DFT results

Cu4NiSe4 (space group I-42m) by r2SCAN -> unit cell volume (Z = 2) 336.8 Å³
tetragonal YSc₂Ir₃ (space group P4/mmm, No. 123) by PET-OMat-S (machine-learned potential) -> unit cell volume 107.6 Å³, number of atoms in the cell 6
L10 PdZn (space group P4/mmm, No. 123) by r2SCAN -> unit cell volume 27.84 Å³, number of formula units Z 1, volume per atom 13.92 Å³
monoclinic Cu₂CdGeSeTe₃ (space group Cm, No. 8) by r2SCAN -> unit cell volume 435.5 Å³, number of atoms in the cell 16
hexagonal RuIr (space group P6̄m2, No. 187) by LDA -> unit cell volume 26.95 Å³, number of formula units Z 1
rhombohedral NbMnBe₂ (space group R3̄m, No. 166) by r2SCAN -> unit cell volume (hexagonal axes) 428.8 Å³, number of formula units Z 9
hexagonal LaIrAl (space group P6̄2m, No. 189) by PBEsol -> unit cell volume 183.0 Å³, number of formula units Z 3
V2OF5 (space group C2) by r²SCAN+U -> unit cell volume 537.3 Å³, number of atoms in the cell 32
scheelite-type sodium pertechnetate (space group I4₁/a, No. 88) by r2SCAN -> unit cell volume 328.1 Å³, number of atoms in the cell 24
rhombohedral Cd₄Se₃Te (space group R3m, No. 160) by r2SCAN -> unit cell volume (hexagonal axes) 729.0 Å³, number of formula units Z 3
tetragonal MgZn₂S₃ (space group I4̄m2, No. 119) by MACE-MPA-0 (machine-learned potential) -> unit cell volume (Z = 2) 254.0 Å³
tetragonal ThCuAsO (space group P4/nmm, No. 129) by r2SCAN -> unit cell volume (Z = 2) 132.9 Å³